crystal  symmetry  theory  result
CuGe₈Rh₇  Pm  DFT (r2SCAN)  conventional cell volume (Z = 1) 242.6 Å³; volume per atom 15.16 Å³
Sb₆Sc₅Zr  C2/m  DFT-PBEsol  conventional cell volume (24 atoms) 583.5 Å³